Computed values

Task: estimate the BEEF-vdW result for MgHfIrRh in F-43m.
Answer: near-Fermi-level density of states (DOS, window half-width ≈ 0.2 eV) 0.273 states/eV per atom, ⟨vF⟩ 3.997 10⁵ m/s, shear modulus (VRH average) 70.06 GPa, Young's modulus (Voigt–Reuss–Hill average) 184.3 GPa, C11 234.2 GPa and C12 132.5 GPa

Q: What does WC give for Pd3Al in Pm-3m?
A: The near-Fermi-level density of states (DOS, window half-width ≈ 0.2 eV) is 0.764 states/eV per atom, the ⟨vF⟩ is 3.608 10⁵ m/s, the shear modulus (VRH average) is 62.91 GPa, the Young's modulus (Voigt–Reuss–Hill average) is 170.0 GPa, the C11 is 234.2 GPa and the C12 is 169.2 GPa.

Task: estimate the r2SCAN result for Ga2C in P-3m1.
Answer: near-Fermi-level density of states (DOS, window half-width ≈ 0.2 eV) 0.172 states/eV per atom, ⟨vF⟩ 9.523 10⁵ m/s, direction-averaged Drude plasma frequency 6.242 eV, intraband plasma energy for polarisation parallel to the basal plane 6.130 eV, Drude plasma energy ħω_p along the c axis 6.459 eV and directionally averaged resistivity–mean free path product 14.74 10⁻¹⁶ Ω m²

Task: estimate the r2SCAN result for a (010) film of TiPd (about 11 Å thick (on the ordered crystal's own axes), with Pt for the outermost Pd).
Answer: near-Fermi-level density of states (DOS, window half-width ≈ 0.2 eV) 1.013 states/eV per atom

Task: estimate the HSE06 result for the (1 0 0) surface plane of Ba3Pd2Ga2 in Immm (8.7 Å film).
Answer: near-Fermi-level density of states (DOS, window half-width ≈ 0.2 eV) 0.602 states/eV per atom

Q: What does r2SCAN+rVV10 give for Ti4Fe5Ga in P4/mmm?
A: The near-Fermi-level density of states (DOS, window half-width ≈ 0.2 eV) is 0.298 states/eV per atom.

Task: estimate the r2SCAN result for La6As3P in Cm (+1.5% uniaxial strain along [100], other dimensions held).
Answer: near-Fermi-level density of states (DOS, window half-width ≈ 0.2 eV) 0.749 states/eV per atom

Q: What does r2SCAN give for AgCoZnGa in F-43m?
A: The near-Fermi-level density of states (DOS, window half-width ≈ 0.2 eV) is 0.249 states/eV per atom, the ⟨vF⟩ is 8.909 10⁵ m/s, the spin polarisation in the vicinity of the Fermi level is -8.09 % and the maximum local spin moment is 1.619 μ_B.

Task: estimate the r2SCAN result for Ir8Fe in I4/mmm.
Answer: near-Fermi-level density of states (DOS, window half-width ≈ 0.2 eV) 0.887 states/eV per atom, spin polarisation in the vicinity of the Fermi level 13.43 %, shear modulus (VRH average) 204.7 GPa, Young's modulus (Voigt–Reuss–Hill average) 512.0 GPa, C11 641.0 GPa and C12 150.5 GPa

Q: What does AM05 give for Ca2RhNiGe2 in P-4m2?
A: The near-Fermi-level density of states (DOS, window half-width ≈ 0.2 eV) is 0.886 states/eV per atom.

Q: What does HSE06 give for Zr6AlC in R-3?
A: The near-Fermi-level density of states (DOS, window half-width ≈ 0.2 eV) is 0.710 states/eV per atom.

Q: What does HSE06 give for the (10-10) surface plane of FeCo3Pd2 in P-3m1 (6.8 Å film)?
A: The near-Fermi-level density of states (DOS, window half-width ≈ 0.2 eV) is 0.285 states/eV per atom, the spin polarisation in the vicinity of the Fermi level is -29.96 % and the maximum local spin moment is 3.224 μ_B.